[DFT-r2SCAN] La2Mg6Sn3 (space group P-62m): number of interstitial electrons per formula unit = 1.78
[r2SCAN+rVV10] BaTm2S4 (space group Pnma), 600 K: lattice thermal conductivity κL of an individual 100 nm crystallite along the a axis = 1.1 W m-1 K-1, grain-interior phonon thermal conductivity parallel to b at 100 nm grain size = 2.2 W m-1 K-1, single-grain lattice thermal conductivity κl (c axis, 100 nm grain) = 1.2 W m-1 K-1